compound & symmetry & method & result \\
\hline
LiSbSe₂ & I4₁/amd & PET-OMat-S (machine-learned potential) & volume of the conventional unit cell (Z = 4) 373.4 Å³ \\
In₂SeS & R3m & r2SCAN+rVV10 & volume of the conventional unit cell (hexagonal axes) 335.0 Å³; number of formula units Z 3 \\